Compound  Symmetry  Theory  Result
IrGa3  P42/mnm, tetragonal  r2SCAN  unit cell volume 281.6 Å³; number of atoms in the cell 16; volume per atom 17.60 Å³
Ba3Hf2O7  I4/mmm, tetragonal  r2SCAN  unit cell volume (Z = 2) 377.0 Å³
CdFeO2  P4/mmm, tetragonal  RPBE  volume of the conventional unit cell (4 atoms) 49.95 Å³; volume per atom 12.49 Å³
Ta2TiCN2  Amm2, orthorhombic  LDA  conventional cell volume (Z = 2) 132.6 Å³
BaV5O8  P4/m, tetragonal  r2SCAN-L  cell volume 150.6 Å³; number of formula units Z 1
VCo2Ni  R-3m, rhombohedral  PBE  cell volume (hexagonal axes, Z = 9) 394.6 Å³; volume per atom 10.96 Å³
InGa3PAs3  Pm, monoclinic  AM05  volume of the unit cell 191.7 Å³; number of formula units Z 1
TaGaB  P21/m  LDA  volume of the conventional unit cell (Z = 2) 72.90 Å³
Ta4Rh5In  P4/mmm, tetragonal  MACE-MPA-0 (machine-learned potential)  volume of the conventional unit cell (Z = 1) 162.2 Å³
VMo3P4  Pmm2, orthorhombic  PET-MAD-S 1.6 (machine-learned potential)  unit-cell volume (8 atoms) 113.0 Å³
Hf3CoNiSi3  Amm2, orthorhombic  SevenNet-0 (machine-learned potential)  unit cell volume (32 atoms) 488.9 Å³
YLu2AlN  P4/mmm, tetragonal  PBEsol  volume of the conventional unit cell 99.18 Å³; number of formula units Z 1
RbBaAlF6  P-31c, trigonal  r2SCAN  unit cell volume (Z = 2) 283.1 Å³
Mg3Rh2Ir  Cmmm, orthorhombic  AM05  volume of the conventional unit cell 175.9 Å³; number of atoms in the cell 12
defect chalcopyrite ZnIn2Te4  -  r2SCAN+rVV10  conventional cell volume (Z = 2) 467.7 Å³
Al2Ga6Te3Se3S2  Pm, monoclinic  r2SCAN+D3(BJ)  cell volume V 416.7 Å³; number of formula units Z 1
K4Na4SiGe3As8  C2, monoclinic  PET-OMat-S (machine-learned potential)  volume of the conventional unit cell (40 atoms) 1161 Å³
PbSiGe2  R3m  SevenNet-l3i5 (machine-learned potential)  cell volume V (hexagonal axes, Z = 3) 326.2 Å³
LiAg3  Fm-3m  PBEsol  unit cell volume (Z = 4) 259.2 Å³; volume per atom 16.20 Å³
NaAg2  Fd-3m  r2SCAN  volume of the conventional unit cell 496.3 Å³; number of atoms in the cell 24; volume per atom 20.68 Å³
Lu2RuCF2  Immm, orthorhombic  r2SCAN+rVV10  unit cell volume (12 atoms) 167.4 Å³
Y15Bi16NiO48  P1, triclinic  r2SCAN  unit cell volume 1252 Å³; number of atoms in the cell 80
ScHfRuCo  F-43m  r2SCAN  unit-cell volume (Z = 4) 254.3 Å³
Mg2ScNbO6  R3, rhombohedral  r2SCAN  cell volume (hexagonal axes, 30 atoms) 329.1 Å³